DFT results

Compound  Symmetry  Theory  Remark  r2SCAN+U anisotropy ratio (max/min) of the lattice thermal conductivity at 300 K  Smallest eigenvalue of the κ_lat tensor (r2SCAN+U, T = 300 K) [W m-1 K-1]  r2SCAN+U BTE lattice thermal conductivity κ_lat at 300 K, averaged over x, y and z [W m-1 K-1]
ZnMnTeO₆  P3̄1c  Boltzmann equation in r2SCAN+U  without scattering by spins  2.04  4.94  8.35